Computed values

Zr6TlB10Bi (P3m1) / r2SCAN+rVV10 / volume of the conventional unit cell (18 atoms): 231.3 Å³ / volume per atom: 12.85 Å³
ScGaO3 (C2/c) / r2SCAN / volume of the conventional unit cell: 470.0 Å³ / number of formula units Z: 8
Au3MgSc2 (P-3m1) / r2SCAN / volume of the conventional unit cell (Z = 2): 225.1 Å³
Al3InBP5 (R3m) / r2SCAN / volume of the conventional unit cell (hexagonal axes): 594.8 Å³ / number of atoms in the cell: 30
Fe6AlSi5 (Immm) / PET-OMat-S (machine-learned potential) / volume of the conventional unit cell (24 atoms): 254.7 Å³ / volume per atom: 10.61 Å³
NbLaPb2O6 (Pmm2) / PBEsol / volume of the conventional unit cell: 172.1 Å³ / number of atoms in the cell: 10
V2TeO7 (Pca21) / r2SCAN / volume of the conventional unit cell (40 atoms): 715.6 Å³
FeCa4O5 (I4/m) / MACE-MPA-0 (machine-learned potential) / volume of the conventional unit cell (20 atoms): 269.4 Å³
tetragonal MgSr2TeO6 / r2SCAN / volume of the conventional unit cell (Z = 2): 248.8 Å³
BeCd4Se2Te3 (Imm2) / PBEsol / volume of the conventional unit cell (Z = 2): 582.2 Å³
Ga2MnHf6 (P-62m) / r2SCAN / volume of the conventional unit cell: 175.3 Å³ / number of formula units Z: 1 / volume per atom: 19.48 Å³
DyB2C2 (P4/mbm) / r2SCAN / volume of the conventional unit cell (10 atoms): 101.2 Å³ / volume per atom: 10.12 Å³